ZrScRh10 in C2/m was studied in MACE-MPA-0 (machine-learned potential), where its cell volume equals 359.1 Å³ and its number of formula units Z equals 2. the tin sulfide SnS₂ in P2₁/c was studied in r2SCAN+rVV10, where its cell volume equals 327.9 Å³ and its number of atoms in the cell equals 12. Within PET-OMAD-S (machine-learned potential), the Sc-Pt-Zn compound ScPt₂Zn in P4/mmm is found to have a cell volume (Z = 1) of 62.37 Å³. Within r²SCAN, the Ti-Mo compound Ti₄Mo₃ in C2/m is found to have a cell volume (Z = 2) of 225.2 Å³. fcc Ca was studied in OFR2, where its cell volume (4 atoms) equals 165.2 Å³. Mn2CrI4Br3 in R-3m was studied in r2SCAN+rVV10, where its cell volume (hexagonal axes) equals 1941 Å³, its number of formula units Z equals 6 and its volume per atom equals 32.35 Å³. the Nb-V-Rh compound Nb₂VRh in P4/mmm was studied in revTPSS, where its cell volume (Z = 1) equals 62.59 Å³. Within optB88-vdW, MgMoN2 in P63/mmc is found to have a cell volume (Z = 2) of 79.54 Å³.